Computed values

Within OFR2, MgHf6N3S6 [P-31m] is found to have a conventional cell volume (Z = 1) of 263.8 Å³.